Formula & Symmetry & System & Theory & Quantum efficiency η at λ = 470 nm [%] & J_sat [A/cm²] \\
\hline
MgGeAsP & I212121 & wavelength: 470, thickness: 500, diameter: 20, bias: 1.2, gap: HSE06, bands: semilocal & a photodiode's simulation (drift-diffusion, with HSE06's gap and AMSET on r²SCAN's bands) & 100 & 5752.5 \\